Calculated properties

| compound | space group | case | expt. | method | remark | result |
|---|---|---|---|---|---|---|
| orthorhombic LuZn2Ga | Cmcm | - | - | r2SCAN meta-GGA | - | density 8.952 g cm⁻³; mean nearest-neighbour (NN) spacing 2.640 Å; lattice parameter a 4.273 Å; b-axis length 10.02 Å; c 6.510 Å; average of the 17 shortest interatomic distances from the Lu site 3.195 Å |
| orthorhombic NaMg2VF8 | Cmmm | - | - | r2SCAN+U shifted to the HSE06 gap | - | long-wavelength refractive index 1.42; high-frequency dielectric constant ε_∞ 2.03; refractive index at a wavelength of 589 nm 1.43; double refraction at long wavelengths 0.041; birefringence (λ = 589 nm) 0.043; Abbe number V_d 82 |
| Ta6MoIr | I4/mmm | (001) surface, ending in half a plane of MoIr over 2 Ta | - | r2SCAN meta-GGA | - | surface formation energy 3.23 J m⁻² |
| monoclinic EuO(OH) | - | - | - | r2SCAN meta-GGA | - | average QTAIM atomic volume of Eu 15.2 Å3; average QTAIM atomic volume of O 14.7 Å3; average QTAIM atomic volume of H 2.8 Å3 |
| triclinic Na2CoU2(C2O4)6·4H2O | P-1 | - | - | r2SCAN+U | - | unsigned on-site spin magnetic moment (Co, w/ SOC) 2.65 Bohr magnetons; unsigned on-site spin magnetic moment (U, w/ SOC) 1.65 Bohr magnetons; net spin magnetisation including spin-orbit coupling 6.81 μB per formula unit |
| tetragonal Ti4TaN4 | I4/m | - | - | r2SCAN meta-GGA | - | density of electronic states at ε_F 0.40 per eV per atom |
| CdCu2SiS4 | Pmn21 | on the lattice of MnCu2SiS4 | unstrained CdCu2SiS4 (orthorhombic, Pmn21): band gap = 2.45 eV | r2SCAN+rVV10 | - | calculated energy gap 1.53 eV |
| vacancy-ordered double perovskite Cs2TeCl6 | Fm-3m | - | - | r2SCAN meta-GGA | - | minimum optical phonon frequency ω_min at the Γ point (imaginary modes negative) 47.47 cm-1; average κ_L at 300 K 0.401 W m⁻¹ K⁻¹; directionally averaged lattice thermal conductivity at 300 K without isotope scattering 0.403 W m⁻¹ K⁻¹ |
| tetragonal Sn4WSiO9 | I-4 | - | - | r2SCAN meta-GGA | - | density 4.60 g cm⁻³; formation energy with respect to competing phases 145 meV per atom; E_coh 5.25 eV/atom |
| trigonal CuScTe2 | P3m1 | - | - | r2SCAN+rVV10 | - | electric field gradient V_zz at Cu -1.02 ×10²¹ V/m²; Cu quadrupolar asymmetry parameter η_Q 0.00; Cu NQCC (absolute value) 5.45 MHz; frequency of the uppermost Cu NQR line 2.73 MHz; electric field gradient V_zz at Sc -0.043 ×10²¹ V/m²; Sc quadrupolar asymmetry parameter η_Q 0.00 |
| La2Au3Al4Ge | P4mm | - | - | r2SCAN meta-GGA | - | shear modulus G 42 GPa; modulus of elasticity in tension 110 GPa |
| Ta4InSnC2 | P-6m2 | - | - | r2SCAN meta-GGA | - | hyperbolic bandwidth 0.00 eV; interband ε_2 averaged over 800–2500 nm 37 |
| rhombohedral CdHgS2 | R3m | - | - | Stillinger-Weber (force field) | - | minimum optical phonon frequency ω_min at the Γ point (imaginary modes negative) 44.84 cm-1 |
| glassy aluminum titanium hafnium lutetium oxide (Ti/(Al+Ti+Hf+Lu) = 0.3, Hf/(Al+Ti+Hf+Lu) = 0.15, Lu/(Al+Ti+Hf+Lu) = 0.08) | - | - | - | r2SCAN+rVV10 | a learned potential made the glass | density 5.152 g cm⁻³; modulus of elasticity in tension 142 GPa; average cation coordination number 5.38; mean bond length 1.954 Å; energy of formation ΔE_f -3.38 eV/atom |
| orthorhombic Ag2PSe3 | P2_12_12_1 | N_Se, site 4a at 0.24 0.2 0.79 | - | r2SCAN with HSE06 band edges | further charges may be stable | E(-/0) - E_VBM 0.38 eV; E_CBM - E(-/0) 1.50 eV |
| cubic ScPdCuZn | F-43m | - | - | r2SCAN meta-GGA | - | real part of the relative permittivity at 633 nm -7.2; Im(ε) at 633 nm 3.7 |
| P6_3/mmc Os(10-10) on an Immm Na2PtO2(011) substrate | - | - | - | r2SCAN+rVV10 | - | closest atomic contact across the interface 2.84 Å; interface dipole 2.93 eV |
| Ag(110) contact to 1L-GaS | - | - | - | r2SCAN+rVV10 | - | unrelaxed work of adhesion 0.509 J m⁻²; equilibrium interlayer distance d_eq 2.56 Å; contact work function 4.15 eV |
| monoclinic IrCuGa3 | C2/m | 193Ir Mössbauer spectrum | - | r2SCAN meta-GGA | - | Ir Mössbauer isomer shift with respect to iridium metal -0.44 mm/s |
| type-IV clathrate Si | P6/mmm | - | - | r2SCAN shifted to the HSE06 gap | - | calculated absorption edge offset above E_g 0.71 eV; E_onset (direct absorption, α = 10/μm) 3.02 eV; direct contribution to the absorption coefficient at 589 nm 0.052 per μm; theoretical maximum power conversion efficiency of a 0.5 μm thick solar cell from direct absorption 10.7 % |
| tetragonal CaZrTiPt2 | I-4m2 | - | - | DFT (PBEsol) | - | minimum optical phonon frequency ω_min at the Γ point (imaginary modes negative) 97.56 cm-1; e-ph resistivity at 300 K (I ∥ ab) 24.79 μΩ-cm; ρ_ph(300 K) along c 21.49 μΩ-cm; e-ph coupling constant 0.215; electron mean free path at 300 K 10.49 nm |
| HfZr3O8 | I-42m | - | - | r2SCAN meta-GGA | signs depend on the cell's orientation | clamped-ion electro-optic coefficient r41 0.09 pm/V; clamped-ion electro-optic coefficient r63 0.08 pm/V |
| BaMgPt2Ga2 | P-3m1 | - | - | r2SCAN meta-GGA | - | bulk resistivity times mean free path along the axis where the product is largest 75.2 ×10⁻¹⁶ Ω m² |
| trigonal Si2Te3 | P-31m | at 600 K | - | r2SCAN+rVV10 | - | intragranular κ_lat along the a axis (grain size 100 nm) 1.8 W m⁻¹ K⁻¹; single-grain lattice thermal conductivity κ_l (b axis, 100 nm grain) 1.8 W m⁻¹ K⁻¹; phonon thermal conductivity in the c direction inside one 100 nm grain 0.39 W m⁻¹ K⁻¹ |
| orthorhombic Cs3KAu2O | Immm | - | - | r2SCAN meta-GGA | - | distance between the nearest potassium and oxygen atoms 2.64 Å; distance between the nearest cesium and oxygen atoms 2.80 Å; distance between the nearest cesium and gold atoms 3.65 Å |
| orthorhombic Mo2Fe2GeSi | Pmc2_1 | double counting: fixed, bands: r2scan, kelvin: 600 | - | r2SCAN+DMFT at 600 K with a fixed double counting, paramagnetic | - | band gap of the paramagnetic state from DMFT 0.0 eV; max. long-lived local moment m_z (DMFT, PM phase) 1.00 Bohr magnetons; largest instantaneous local magnetic moment along one axis from DMFT 1.97 Bohr magnetons |
| trigonal Tl3Bi(AsO4)2 | P-3m1 | - | - | r2SCAN shifted to the HSE06 gap | - | E_onset (direct absorption, α = 1/μm) 4.07 eV; calculated absorption edge offset above E_g 0.31 eV; E_onset (direct absorption, α = 10/μm) 4.21 eV; direct contribution to the absorption coefficient at 589 nm 0.00 per μm; theoretical maximum power conversion efficiency of a 0.5 μm thick solar cell from direct absorption 0.0 % |
| α-cristobalite BeF2 | P41212 | - | - | r2SCAN meta-GGA | - | centroid of the Be-projected phonon DOS 715 cm-1; centroid of the F-projected phonon DOS 339 cm-1 |
| monoclinic MgPt3Si | Cm | - | - | r2SCAN meta-GGA | - | average QTAIM atomic volume of Mg 6.1 Å3; average QTAIM atomic volume of Pt 23.0 Å3; average QTAIM atomic volume of Si 8.2 Å3 |
| orthorhombic Li2AgPS4 | Pmn2_1 | - | - | HSE06, with r2SCAN's spin-orbit correction | - | calculated band gap energy E_g of the photodiode material 3.65 eV |
| BaNiIn3 | I4mm | - | - | r2SCAN meta-GGA | metallic, and in good metals electrons carry most of the heat | B/G 2.13; longitudinal acoustic velocity 3.54 km s⁻¹; transverse sound velocity 1.90 km s⁻¹; mean sound speed 2.13 km s⁻¹; Debye temp. 214 K; glass limit of κ_lat 0.47 W m⁻¹ K⁻¹ |
| monoclinic BiGa2AlSe6 | C2/c | - | - | r2SCAN+rVV10 | - | largest phonon frequency in the Brillouin zone 402 cm-1; highest zone-centre LO frequency 402 cm-1; centroid of the phonon DOS 156 cm-1; Debye temperature from the mean phonon frequency 300 K; largest phonon band gap 56 cm-1; E_ZPE 29.0 meV per atom |